Simulation summary

compound; symmetry; method; result
Cs3BaCd2Cl9; P-3m1; r²SCAN+rVV10; "m_h* (ab plane) 1.1 m0; m*_h,∥c 1.2 m0"
NaYZnCl₆; P-31c; r²SCAN+rVV10; "m_h* (ab plane) 15 m0; m*_h,∥c 3.0 m0"
Ba₂Cd(HPO₄)₂(H₂PO₄)₂; P2₁/c; r2SCAN; "m_h at 3° to [100] 2.9 m0; hole effective mass at 3° from the normal to the ab plane 26 m0; hole mass along the b-axis 44 m0"
Y2P4O13; C2221; r2SCAN; "hole effective mass along the a axis 1.9 m0; m*_h,∥c 16 m0; hole mass along the b-axis 48 m0"
PtSnSe; Pca21; r2SCAN; "hole mass along the b-axis 0.24 m0; hole effective mass along the a axis 0.45 m0; m*_h,∥c 0.62 m0"
Li₂CeS₃; C2/c; r2SCAN; "m_h* at 9° from [101] 0.66 m0; hole mass along the b-axis 0.79 m0; m_h* at 11° from [10−1] 6.2 m0"
TlGdP₂S₆; P2₁; r²SCAN+rVV10; "hole effective mass along the a axis 0.53 m0; hole mass along the b-axis 2.5 m0; hole effective mass m_h* normal to the (001) plane 8.8 m0"
Ag₆CuF₈; C2/m; r2SCAN; "hole effective mass m_h* at 15° from [001] 8.4 m0; hole mass along the b-axis 16 m0; hole effective mass at 15° from the a* axis 45 m0"
AlSiTe3; P-31m; r²SCAN+rVV10; "m_h* (ab plane) 0.42 m0; m*_h,∥c 1.4 m0"
RbNaOsO₄; I-4; r2SCAN; m_h* (ab plane) 20 m0
1T-PtS2; P-3m1; r²SCAN+rVV10; "m_h* (ab plane) 0.80 m0; m*_h,∥c 0.74 m0"
C22H26O4; P-1; r²SCAN+rVV10; "m_h at 14° to [100] 3.3 m0; effective mass of holes at 18° to the ac-plane normal 30 m0"
BaGe₆N₈; Imm2; r2SCAN; "hole effective mass along the a axis 0.74 m0; hole mass along the b-axis 4.2 m0; m*_h,∥c 5.7 m0"
Ba₈HfTi₇O₂₄; I4mm; r2SCAN; m_h* (ab plane) 1.1 m0
alpha-Zr₂N₂S; -; r2SCAN; "m_h* (ab plane) 0.57 m0; m*_h,∥c 0.41 m0"
SrPtCl₆; R-3m; r²SCAN+rVV10; "m_h* (ab plane) 2.6 m0; m*_h,∥c 9.4 m0"
CsV₃O(PO₄)(P₂O₇)₂; Cm; r²SCAN+U; "hole effective mass m_h* at 2° from [001] 2.9 m0; hole effective mass at 2° from the a* axis 5.0 m0; hole mass along the b-axis 40 m0"
Cs₂KAuO₂; P4₂/mnm; r²SCAN+rVV10; "m_h* (ab plane) 2.8 m0; m*_h,∥c 3.5 m0"
C₄H₄Li₂O₆; P2₁/c; r²SCAN+rVV10; "m_h* at 24° from [101] 2.1 m0; hole mass along the b-axis 2.6 m0; m_h* at 7° from [10−1] 33 m0"
C₅H₆O₂; P2₁2₁2₁; r²SCAN+rVV10; "hole effective mass along the a axis 7.1 m0; hole mass along the b-axis 11 m0; m*_h,∥c 26 m0"
Na3LiPu2O6; C2/m; r2SCAN; "m_h* at 3° from [10−1] 9.7 m0; m_h* at 3° from [101] 18 m0"
RbLiPtCl₆; P312; r²SCAN+rVV10; "m_h* (ab plane) 8.7 m0; m*_h,∥c 7.5 m0"
C₃₂H₂₂CuF₂N₆S₄; C2/m; r²SCAN+rVV10; hole mass along the b-axis 22 m0
Os₂Ge₃; Pbcn; r2SCAN; "hole mass along the b-axis 0.31 m0; hole effective mass along the a axis 0.56 m0; m*_h,∥c 1.0 m0"
CaBeAsF; P4/nmm; r2SCAN; "m_h* (ab plane) 0.29 m0; m*_h,∥c 32 m0"
Zr₂Ni₂InSb; I-42d; r2SCAN; "m_h* (ab plane) 1.1 m0; m*_h,∥c 2.2 m0"
SnGe₆Se₈; R-3; r²SCAN+rVV10; "m_h* (ab plane) 2.1 m0; m*_h,∥c 0.94 m0"
C₁₆H₁₈CdN₁₂O₂S₂; P-1; r²SCAN+rVV10; "m_h* at 7° from [1−1−1] 15 m0; m_h* at 21° from [111] 30 m0"
Co₃Sb₄O₆F₆; R3; r²SCAN+U; "m_h* (ab plane) 26 m0; m*_h,∥c 28 m0"
Bi₆AmO₁₂; R-3; r2SCAN; "m_h* (ab plane) 2.1 m0; m*_h,∥c 3.2 m0"
YPoI; Pmmn; r²SCAN+rVV10; "hole effective mass along the a axis 0.22 m0; hole mass along the b-axis 0.53 m0"
Ba₃Fe₂Ge₄O₁₄; C2; r²SCAN+U; "m*_h,∥c 1.6 m0; hole effective mass along the a axis 33 m0"